Computed values

We ran r²SCAN on Sc6CS2 (P21/c) and found that its number of 3d electrons per scandium atom in filled states is 1.9, its occupied Sc 3d band centre relative to EF is -1.83 eV, its number of 2p electrons per carbon atom in filled states is 3.5, its occupied C 2p band centre relative to EF is -2.77 eV, its number of 3p electrons per sulfur atom in filled states is 4.7 and its occupied S 3p band centre relative to EF is -5.50 eV.

We ran r²SCAN on Li2AuTl (F-43m, no. 216) and found that its number of 5d electrons per gold atom in filled states is 9.7, its occupied Au 5d band centre relative to EF is -4.55 eV, its number of 6s electrons per thallium atom in filled states is 1.5, its occupied Tl 6s band centre relative to EF is -6.87 eV, its number of 6p electrons per thallium atom in filled states is 2.8 and its occupied Tl 6p band centre relative to EF is -2.33 eV.

We ran r²SCAN on MgPd6In (I4mm, no. 107) and found that its number of 4d electrons per palladium atom in filled states is 9.4, its occupied Pd 4d band centre relative to EF is -2.47 eV, its number of 5s electrons per indium atom in filled states is 1.1, its occupied In 5s band centre relative to EF is -6.07 eV, its number of 5p electrons per indium atom in filled states is 1.9 and its occupied In 5p band centre relative to EF is -3.62 eV.

We ran r2SCAN+U on RaMnF4 (Cmc21) and found that its number of 3d electrons per manganese atom in filled states is 5.2, its centre of gravity of the occupied Mn 3d states with respect to the top of the valence band is -1.72 eV, its number of 2p electrons per fluorine atom in filled states is 5.8 and its centre of gravity of the occupied F 2p states with respect to the top of the valence band is -3.96 eV.

We ran r2SCAN+rVV10 on K3In2I5 (C2/m) and found that its number of 3p electrons per potassium atom in filled states is 6.0, its centre of gravity of the occupied K 3p states with respect to the top of the valence band is -13.63 eV, its number of 5s electrons per indium atom in filled states is 2.0, its centre of gravity of the occupied In 5s states with respect to the top of the valence band is -2.83 eV, its number of 5p electrons per indium atom in filled states is 1.0 and its number of 5p electrons per iodine atom in filled states is 5.5.

We ran r²SCAN on Y2Rh (Pnma, no. 62) and found that its number of 4d electrons per yttrium atom in filled states is 2.0, its occupied Y 4d band centre relative to EF is -1.77 eV, its number of 4d electrons per rhodium atom in filled states is 8.4 and its occupied Rh 4d band centre relative to EF is -2.44 eV.

We ran r²SCAN on K3NO4 (Pnma, no. 62) and found that its number of 3p electrons per potassium atom in filled states is 6.0, its centre of gravity of the occupied K 3p states with respect to the top of the valence band is -12.43 eV, its number of 2p electrons per nitrogen atom in filled states is 1.6, its centre of gravity of the occupied N 2p states with respect to the top of the valence band is -7.00 eV, its number of 2p electrons per oxygen atom in filled states is 4.7 and its centre of gravity of the occupied O 2p states with respect to the top of the valence band is -2.00 eV.

We ran r2SCAN+rVV10 on CeYSe2 (R-3m) and found that its number of 5d electrons per cerium atom in filled states is 2.1, its number of 4f electrons per cerium atom in filled states is 1.3, its occupied Ce 4f band centre relative to EF is -0.51 eV, its number of 4d electrons per yttrium atom in filled states is 2.1, its number of 4p electrons per selenium atom in filled states is 4.5 and its occupied Se 4p band centre relative to EF is -4.85 eV.

When SrAg3Au9 (C2/m) is calculated with r²SCAN, the number of 4d electrons per silver atom in filled states is 9.8, the occupied Ag 4d band centre relative to EF is -4.78 eV, the number of 5d electrons per gold atom in filled states is 9.8 and the occupied Au 5d band centre relative to EF is -4.13 eV.

When LaPt4Zn6 (P-6m2, no. 187) is calculated with r²SCAN, the number of 3d electrons per zinc atom in filled states is 10 and the occupied Zn 3d band centre relative to EF is -7.24 eV.

When Ca2Pt3AuZn4 (P-4m2, no. 115) is calculated with r²SCAN, the number of 5d electrons per platinum atom in filled states is 9.4, the occupied Pt 5d band centre relative to EF is -3.22 eV, the number of 5d electrons per gold atom in filled states is 9.7, the occupied Au 5d band centre relative to EF is -5.10 eV, the number of 3d electrons per zinc atom in filled states is 10 and the occupied Zn 3d band centre relative to EF is -7.42 eV.

When Sc4PdCu3 (P4/mmm, no. 123) is calculated with r²SCAN, the number of 3d electrons per scandium atom in filled states is 1.9, the occupied Sc 3d band centre relative to EF is -2.02 eV, the number of 4d electrons per palladium atom in filled states is 9.3, the occupied Pd 4d band centre relative to EF is -3.69 eV, the number of 3d electrons per copper atom in filled states is 9.7 and the occupied Cu 3d band centre relative to EF is -3.36 eV.

We ran r²SCAN on LaY2ScSe4 (P2/m, no. 10) and found that its number of 4p electrons per selenium atom in filled states is 4.6 and its occupied Se 4p band centre relative to EF is -5.03 eV.

We ran r²SCAN on CePdSn (Pnma, no. 62) and found that its number of 5d electrons per cerium atom in filled states is 2.1, its occupied Ce 5d band centre relative to EF is -2.18 eV, its number of 4f electrons per cerium atom in filled states is 1.2, its occupied Ce 4f band centre relative to EF is -0.33 eV, its number of 4d electrons per palladium atom in filled states is 9.2 and its occupied Pd 4d band centre relative to EF is -3.14 eV.

We ran r²SCAN on Y2Rh4Sn3 (Cmce, no. 64) and found that its number of 5p electrons per tin atom in filled states is 2.7 and its occupied Sn 5p band centre relative to EF is -3.56 eV.

When YThPd6 (P4/mmm) is calculated with r²SCAN, the number of 4d electrons per palladium atom in filled states is 9.3 and the occupied Pd 4d band centre relative to EF is -3.11 eV.

We ran r²SCAN on La12Ni6Ge (Im-3) and found that its number of 5d electrons per lanthanum atom in filled states is 2.3, its occupied La 5d band centre relative to EF is -1.67 eV, its number of 4f electrons per lanthanum atom in filled states is 0.2, its occupied La 4f band centre relative to EF is -1.47 eV, its number of 3d electrons per nickel atom in filled states is 8.8 and its occupied Ni 3d band centre relative to EF is -2.15 eV.

When EuLuPd2 (P4/mmm, no. 123) is calculated with r²SCAN, the number of 5d electrons per europium atom in filled states is 1.6, the occupied Eu 5d band centre relative to EF is -2.23 eV, the number of 4f electrons per europium atom in filled states is 6.8, the occupied Eu 4f band centre relative to EF is -0.37 eV, the number of 5d electrons per lutetium atom in filled states is 1.9 and the occupied Lu 5d band centre relative to EF is -2.78 eV.

We ran r2SCAN+U on Fe2Mo3O12 (Pbcn, no. 60) and found that its number of 3d electrons per iron atom in filled states is 5.5, its centre of gravity of the occupied Fe 3d states with respect to the top of the valence band is -5.40 eV, its number of 4d electrons per molybdenum atom in filled states is 3.4, its centre of gravity of the occupied Mo 4d states with respect to the top of the valence band is -3.56 eV, its number of 2p electrons per oxygen atom in filled states is 4.8 and its centre of gravity of the occupied O 2p states with respect to the top of the valence band is -2.01 eV.

When Cu3Au12Al (P4/mmm, no. 123) is calculated with r²SCAN, the number of 3d electrons per copper atom in filled states is 9.8, the occupied Cu 3d band centre relative to EF is -2.29 eV, the number of 5d electrons per gold atom in filled states is 9.7, the occupied Au 5d band centre relative to EF is -4.77 eV, the number of 3p electrons per aluminum atom in filled states is 2.5 and the occupied Al 3p band centre relative to EF is -4.69 eV.

When La2Si2O7 (P1, no. 1) is calculated with r²SCAN, the number of 2p electrons per oxygen atom in filled states is 5.0 and the centre of gravity of the occupied O 2p states with respect to the top of the valence band is -2.21 eV.

When CoNiCu2 (R3m, no. 160) is calculated with r²SCAN, the number of 3d electrons per cobalt atom in filled states is 7.7, the occupied Co 3d band centre relative to EF is -2.90 eV, the number of 3d electrons per nickel atom in filled states is 8.8, the occupied Ni 3d band centre relative to EF is -2.18 eV, the number of 3d electrons per copper atom in filled states is 9.8 and the occupied Cu 3d band centre relative to EF is -3.11 eV.

When CoNi4Pt3 (C2/m, no. 12) is calculated with r²SCAN, the number of 3d electrons per cobalt atom in filled states is 7.7, the occupied Co 3d band centre relative to EF is -2.71 eV, the number of 3d electrons per nickel atom in filled states is 8.8, the occupied Ni 3d band centre relative to EF is -2.16 eV, the number of 5d electrons per platinum atom in filled states is 9.0 and the occupied Pt 5d band centre relative to EF is -4.00 eV.

When Th2Ga2Te (R-3m, no. 166) is calculated with r2SCAN+rVV10, the number of 6d electrons per thorium atom in filled states is 2.9, the occupied Th 6d band centre relative to EF is -2.69 eV, the number of 5f electrons per thorium atom in filled states is 0.5, the occupied Th 5f band centre relative to EF is -1.86 eV, the number of 4s electrons per gallium atom in filled states is 0.9 and the occupied Ga 4s band centre relative to EF is -7.51 eV.